Computed values

Task: estimate the r²SCAN result for the S–Se exchange defect in Mg₅Se₄S (Immm, no. 71) (charge: 0).
Answer: energy to exchange two nearby atoms -0.02 eV

Task: estimate the r²SCAN result for the Ba–Cu exchange defect in orthorhombic BaCu₂Se₂ (charge: 0) (remark: ends as another defect, in which an exchanged atom lies far from the site that it was given).
Answer: energy to exchange two nearby atoms 3.46 eV

Task: estimate the r²SCAN result for the Ba–Cu exchange defect in Ba₂CuO₃ (Immm, no. 71) (charge: 0) (remark: ends as another defect, in which an exchanged atom lies far from the site that it was given).
Answer: energy to exchange two nearby atoms 3.32 eV

Task: estimate the r²SCAN result for the Pd–Y exchange defect in YPd₃S₄ (Pm3̄n, no. 223) (charge: 0) (remark: ends as another defect, in which an exchanged atom lies far from the site that it was given).
Answer: energy to exchange two nearby atoms 2.47 eV

Q: What does r²SCAN give for Ge and Si on each other's sites in Sc2Ti2GeSi (P4mm) (charge: 0)?
A: The energy to exchange two nearby atoms is 0.00 eV.

Q: What does r²SCAN give for the Ga–Pd exchange defect in SrPd₅Ga₂ (Immm, no. 71) (charge: 0)?
A: The energy to exchange two nearby atoms is 1.25 eV.